Calculations on a (001) slab of europium cadmium arsenide Eu$_{2}$CdAs$_{2}$ (Cmc2$_{1}$) (outermost layer a half-occupied layer of Eu, subsurface Eu and As) with r2SCAN+rVV10 yield an E$_{vac}$ − E$_{F}$ of 2.25 eV. With r2SCAN meta-GGA, we obtain for a (103) slab of ScMg$_{2}$Rh intermetallic (I4/mmm) (outermost layer Rh, subsurface Sc) an E$_{vac}$ − E$_{F}$ of 3.65 eV.